First-principles data

| Crystal | Symmetry | Method | Result | measured |
|---|---|---|---|---|
| Tl2Au2Se3S | Amm2 | r2SCAN | volume per atom 27.1 Å^3/atom | - |
| Sc3Al | P63/mmc | r2SCAN | ρλ figure of merit along the worst transport axis 20.6 ×10⁻¹⁶ Ω m²; transport spin polarisation 23 % | - |
| Nb2Ni3Ga | Fmmm | r2SCAN | imaginary dielectric function ε2 (interband only) at 3 eV 20; imaginary dielectric function ε2 (interband only) at 5 eV 11 | - |
| CaCl2·H2O | Pnma | r2SCAN+rVV10 | ΔEf -1.96 eV atom⁻¹ | CaCl2(H2O) (phase not stated): formation enthalpy -1110 kJ/mol, or -1.917 eV/atom (single crystal) |